| Compound | Space group | Method | Adsorption energy of H by HSE06+D4 [eV] | Adsorption energy of CO by HSE06+D4 [eV] | Adsorption energy of H less that of CO by HSE06+D4 [eV] |
|---|---|---|---|---|---|
| CoSc2Si2 (20-1) surface | C2/m | the study of adsorption in HSE06+D4 (starting from r2SCAN's structures) | -0.42 | -1.96 | 1.54 |